Q: What does LDA give for Pt3TeSe5 (R3, No. 146)?
A: The volume of the unit cell (hexagonal axes, 27 atoms) is 550.0 Å³ and the volume per atom is 20.37 Å³.

Q: What does BEEF-vdW give for Tl6SI4 (P4/mnc)?
A: The volume of the unit cell (Z = 2) is 965.8 Å³.